As measured, unstrained SiC (cubic, F-43m) has a smallest direct gap of 6.0 eV (300 K). According to MS1, 21R-silicon carbide (+4.5% shear strain between [1-100] and [0001]) has a theoretical smallest valence-to-conduction band gap at the same k-point of 3.249 eV. At the N12-SX level, HP1-SiS2 (P21/c) (+1.2% shear strain between [010] and [100]) shows a theoretical smallest valence-to-conduction band gap at the same k-point of 4.571 eV and an orientationally averaged effective hole mass (harmonic average) of 1.628 m0. According to DFT-r2SCAN, CaHe2ZrF6 (Fm-3m) has a theoretical smallest valence-to-conduction band gap at the same k-point of 7.689 eV. At the PBE0 level, In2GaAs3 (No. 156) shows a theoretical smallest valence-to-conduction band gap at the same k-point of 1.005 eV. Experiment gives unstrained Nb2O5 (orthorhombic, Pbam) a band gap of 3.5 eV. At the DFT-HSE06 level, R-niobium pentoxide (+1.5% biaxial strain in the (100) plane) shows a theoretical smallest valence-to-conduction band gap at the same k-point of 4.610 eV. According to r2SCAN+D3(BJ), C20H8Cl4N2 (P21/c) has a theoretical smallest valence-to-conduction band gap at the same k-point of 0.545 eV. According to CAM-B3LYP, C10H14MgN4O8 (No. 2) (+1.5% biaxial strain in the (001) plane) has a theoretical smallest valence-to-conduction band gap at the same k-point of 8.096 eV. At the GW (G₀W₀@r2SCAN) level, RbLaS2 (11-20) (No. 166) (4.3 Å film) (remark: doubtful) shows a theoretical smallest valence-to-conduction band gap at the same k-point of 5.493 eV. According to HSE06+D3, ZrP2O6H2 (No. 164) (-1.6% biaxial strain in the (0001) plane) has a theoretical smallest valence-to-conduction band gap at the same k-point of 6.372 eV, an E(ε) − E(0) of 4.554 meV/atom and a ⟨σ_∥⟩ (tension positive) of -3.349 GPa. At the DFT-HSE06 level, ZnCdP8 (P-1) (on the lattice of ZnCdAs8) shows a theoretical smallest valence-to-conduction band gap at the same k-point of 1.579 eV. At the rVV10 level, C2H6IP (No. 61) shows a theoretical smallest valence-to-conduction band gap at the same k-point of 2.710 eV. At the WC level, Ag2CdSiS3Te (No. 8) (+2.4% biaxial strain in the (001) plane) shows a theoretical smallest valence-to-conduction band gap at the same k-point of 0.530 eV.